Computed values

Crystal; Symmetry; Functional; Result
TaV2Rh; P4_2/mmc, No. 131; r²SCAN; "unscreened plasma energy of the conduction electrons 3.49 eV; minimum principal-axis bare plasma energy ħω_p,min 3.43 eV; lowest-energy plasmon 10.57 eV; LSPR quality factor −ε′/ε″ (λ = 633 nm) 0.22; solar absorptance of an opaque sample 33 %; luminous transmittance T_lum for a 10 nm thin film 12 %"
LaTi2Al20; Fd-3m; r²SCAN; "unscreened plasma energy of the conduction electrons 3.01 eV; lowest-energy plasmon 15.65 eV; LSPR quality factor −ε′/ε″ (λ = 633 nm) 0.69; solar absorptance of an opaque sample 26 %; luminous transmittance T_lum for a 10 nm thin film 15 %; avg. Im ε_inter for λ from 800 to 2500 nm 99"
Ta2Be; I4/mcm, No. 140; r²SCAN; "unscreened plasma energy of the conduction electrons 4.28 eV; minimum principal-axis bare plasma energy ħω_p,min 3.96 eV; lowest-energy plasmon 8.98 eV; LSPR quality factor −ε′/ε″ (λ = 633 nm) 0.10; solar absorptance of an opaque sample 41 %; luminous transmittance T_lum for a 10 nm thin film 24 %"
Pd6CuAl5; Immm, No. 71; r²SCAN; "unscreened plasma energy of the conduction electrons 7.27 eV; minimum principal-axis bare plasma energy ħω_p,min 6.90 eV; lowest-energy plasmon 17.38 eV; LSPR quality factor −ε′/ε″ (λ = 633 nm) 2.0; solar absorptance of an opaque sample 25 %; luminous transmittance T_lum for a 10 nm thin film 59 %"
LaMo2Ge2C; P4/mmm, No. 123; r²SCAN; "unscreened plasma energy of the conduction electrons 3.62 eV; minimum principal-axis bare plasma energy ħω_p,min 3.31 eV; lowest-energy plasmon 16.80 eV; solar absorptance of an opaque sample 48 %; luminous transmittance T_lum for a 10 nm thin film 26 %; hyperbolic bandwidth 0.00 eV"
Ca2La4Sb3N2; I4/mmm, No. 139; r²SCAN+rVV10; "unscreened plasma energy of the conduction electrons 1.85 eV; minimum principal-axis bare plasma energy ħω_p,min 0.50 eV; lowest-energy plasmon 0.75 eV; photon-energy span of the clear window above the plasmon 0.40 eV; solar absorptance of an opaque sample 68 %; luminous transmittance T_lum for a 10 nm thin film 49 %"
Ca2YAg9; R-3m, No. 166; r²SCAN; "unscreened plasma energy of the conduction electrons 4.62 eV; minimum principal-axis bare plasma energy ħω_p,min 4.24 eV; lowest-energy plasmon 8.32 eV; LSPR quality factor −ε′/ε″ (λ = 633 nm) 2.2; solar absorptance of an opaque sample 22 %; luminous transmittance T_lum for a 10 nm thin film 52 %"
CaLaNi6Pt2B2; P6/mmm, No. 191; r²SCAN; "unscreened plasma energy of the conduction electrons 3.66 eV; minimum principal-axis bare plasma energy ħω_p,min 3.12 eV; lowest-energy plasmon 19.98 eV; solar absorptance of an opaque sample 43 %; luminous transmittance T_lum for a 10 nm thin film 24 %; hyperbolic bandwidth 0.00 eV"
Ac2Au4ZnSi3; P-4m2; r²SCAN; "unscreened plasma energy of the conduction electrons 4.58 eV; minimum principal-axis bare plasma energy ħω_p,min 3.76 eV; lowest-energy plasmon 13.40 eV; solar absorptance of an opaque sample 43 %; luminous transmittance T_lum for a 10 nm thin film 28 %; hyperbolic bandwidth 0.00 eV"
Ba2GaN; Pnma; r²SCAN+rVV10; "unscreened plasma energy of the conduction electrons 1.50 eV; minimum principal-axis bare plasma energy ħω_p,min 1.28 eV; lowest-energy plasmon 9.79 eV; solar absorptance of an opaque sample 61 %; luminous transmittance T_lum for a 10 nm thin film 52 %; hyperbolic bandwidth 0.00 eV"
CeTcSi; Pnma; r²SCAN; "unscreened plasma energy of the conduction electrons 2.34 eV; minimum principal-axis bare plasma energy ħω_p,min 1.64 eV; lowest-energy plasmon 16.16 eV; solar absorptance of an opaque sample 42 %; luminous transmittance T_lum for a 10 nm thin film 19 %; hyperbolic bandwidth 0.00 eV"
Hf2Zr2N3; C2/m, No. 12; r²SCAN; "unscreened plasma energy of the conduction electrons 4.14 eV; minimum principal-axis bare plasma energy ħω_p,min 3.74 eV; lowest-energy plasmon 14.58 eV; LSPR quality factor −ε′/ε″ (λ = 633 nm) 0.15; solar absorptance of an opaque sample 40 %; luminous transmittance T_lum for a 10 nm thin film 23 %"